Simulation summary

Zn4Pt4Pd5 (space group I4/m, #87)
functional: r²SCAN
remark: metallic, and in good metals electrons carry most of the heat
bulk over shear modulus: 3.89
longitudinal sound speed: 4.28 km/s
transverse sound speed: 1.87 km/s
mean sound speed: 2.11 km/s
Debye temperature: 258 K
minimum lattice thermal conductivity: 0.75 W/(m K)

Sn2Ge2SeSTe2 (space group Pm), 1 + 1 superlattice
functional: revTPSS
volume: 26.4 Å³/atom

Ru2BaXe5F22 (space group Fmmm, #69)
functional: r2SCAN and HSE06
highest polar longitudinal frequency: 691 cm-1

MgCaCs2As2 (space group Ibam, #72)
functional: r2SCAN+rVV10
hole mass (along a): 0.87 m_e
hole mass (along c): 3.2 m_e
hole mass (along b): 13 m_e

Ni2NdB2C (space group I4/mmm, #139)
functional: r²SCAN
remark: metallic, and in good metals electrons carry most of the heat
bulk over shear modulus: 2.35
longitudinal sound speed: 6.30 km/s
transverse sound speed: 3.28 km/s
mean sound speed: 3.67 km/s
Debye temperature: 488 K
minimum lattice thermal conductivity: 1.4 W/(m K)

CsGeI2Br (space group Cm, #8)
functional: r2SCAN+rVV10
band centre from the valence band top (filled shells, I 5p): -2.67 eV
electrons per atom (filled shells, Br 4p): 5.4
band centre from the valence band top (filled shells, Br 4p): -3.27 eV

ZrAgKTeSeS (space group P2_1/m, #11)
functional: r2SCAN+rVV10
nearest neighbours (Zr–S): 2.61 Å
nearest neighbours (Zr–Se): 2.66 Å
nearest neighbours (Ag–Se): 2.69 Å
nearest neighbours (Ag–Te): 2.71 Å
nearest neighbours (K–S): 3.31 Å

Nb2PbO6 (space group C2/m, #12)
functional: PBEsol
static dielectric constant: 28.6
experimental value: Nb2PbO6 (phase not stated): static permittivity 225 (ceramic)

ZnMg3Se4 (space group P-43m, #215)
functional: r²SCAN
formation energy: -1.30 eV/atom

CaCu3O4 (space group Pm-3n)
functional: r²SCAN
bulk over shear modulus: 2.38
longitudinal sound speed: 6.76 km/s
transverse sound speed: 3.51 km/s
mean sound speed: 3.93 km/s
Debye temperature: 532 K
minimum lattice thermal conductivity: 1.6 W/(m K)

Mo2K3Br9 (space group P6_3/m, #176)
functional: r2SCAN+U+rVV10 shifted to the HSE06 gap
refractive index at long wavelengths: 1.94
electronic permittivity: 3.75
refractive index at 589 nm: 2.01
birefringence at long wavelengths: 0.017
birefringence at 589 nm: 0.021
Abbe number: 17

FeB-type TiB, neutral Ti vacancy, Ti-rich
functional: r²SCAN
formation energy: 5.08 eV